{"formula": "CsHO", "sg": "Cmc21", "case": "ε_biax = +1.5% in the (001) plane", "xc": "MACE-MPA-0 (machine-learned potential)", "volume [Å³ per atom]": 21}
{"formula": "BiIn2Mg4", "sg": "I-42d", "xc": "DFT-r2SCAN", "states at Fermi level with spin-orbit coupling [per eV per atom]": 0.43}
{"formula": "SnAl2Au8", "sg": "C2/m", "xc": "DFT-r2SCAN", "resistivity times mean free path along worst axis [×10⁻¹⁶ Ω m²]": 15.4}
{"formula": "PtCuBa2O6", "sg": "P-3m1", "xc": "r2SCAN+U", "unscreened plasma energy of free electrons [eV]": 1.54, "least unscreened plasma energy over polarisations [eV]": 0.89, "interband onset [eV]": 0.46, "sunlight absorbed by an opaque piece [%]": 80, "daylight through a 10 nm film [%]": 63, "width of hyperbolic range [eV]": 0.07}
{"formula": "AlAu6Ba2Ge", "sg": "Immm", "xc": "DFT-r2SCAN", "unscreened plasma energy of free electrons [eV]": 4.29, "least unscreened plasma energy over polarisations [eV]": 4.20, "lowest plasmon [eV]": 10.22, "plasmonic quality −ε1/ε2 at 633 nm": 0.43, "sunlight absorbed by an opaque piece [%]": 41, "daylight through a 10 nm film [%]": 41}
{"formula": "SrS2 (strontium disulfide)", "sg": "I4/mcm", "case": "V_{S}, optimal growth conditions for forming the defect", "xc": "r2SCAN with HSE06 band edges", "formation energy with Fermi level in mid gap [eV]": 1.26}
{"formula": "Y2O4", "sg": "C2/m", "xc": "r2SCAN with HSE06 band edges", "remark": "only lower bounds", "p type limit above valence band [eV]": 0.18, "n type limit below conduction band [eV]": 3.02}
{"formula": "KTlAu2Te2", "sg": "P-3m1", "case": "(11-20) surface, 9.3 Å film", "xc": "DFT-r2SCAN", "surface energy [J/m²]": 0.2}